Simulation summary

crystal  space group  case  functional  remark  result
TaLi7O6  R3, no. 146  excess electron self-trapped as a small polaron  r²SCAN  -  E_trap 0.88 eV; energy level below the conduction band minimum 2.08 eV; distortion energy E_dist 1.20 eV
In2BaO4  P2_1/c, no. 14  excess electron self-trapped as a small polaron  r²SCAN  no self-trapped carrier was found  E_trap 0.00 eV
Sn2CdBeAs4  I-4, no. 82  hole self-trapping  r²SCAN+rVV10  no self-trapped carrier was found  E_trap 0.00 eV
ordered Cd0.5Zn0.5Se  P3m1, no. 156  excess electron self-trapped as a small polaron  r²SCAN+rVV10  no self-trapped carrier was found  E_trap 0.00 eV
scheelite-type zirconium orthogermanate  -  excess electron self-trapped as a small polaron  r²SCAN  -  E_trap 0.26 eV; energy level below the conduction band minimum 1.51 eV; distortion energy E_dist 1.25 eV
α-calcium pentafluoroaluminate  C2/c, no. 15  excess electron self-trapped as a small polaron  r²SCAN  -  E_trap 0.26 eV; energy level below the conduction band minimum 3.98 eV; distortion energy E_dist 3.72 eV
CaSrSi  Pnma, no. 62  excess electron self-trapped as a small polaron  r²SCAN  no self-trapped carrier was found  E_trap 0.00 eV
ordered BeTe0.5Se0.5  I-42d, no. 122  excess electron self-trapped as a small polaron  r²SCAN  no self-trapped carrier was found  E_trap 0.00 eV
chalcopyrite-type BeSiP2  -  hole self-trapping  r²SCAN  no self-trapped carrier was found  E_trap 0.00 eV
C7H14N2O4  P-1, no. 2  excess electron self-trapped as a small polaron  r²SCAN+rVV10  -  E_trap 0.85 eV; energy level below the conduction band minimum 2.18 eV; distortion energy E_dist 1.33 eV
ZrCuSiAs-type ZnLaAsO  P4/nmm, no. 129  excess electron self-trapped as a small polaron  r²SCAN  no self-trapped carrier was found  E_trap 0.00 eV
MoNdO4Br  P-1, no. 2  hole self-trapping  r²SCAN  -  E_trap 0.77 eV; energy level above the valence band maximum 1.79 eV; distortion energy E_dist 1.02 eV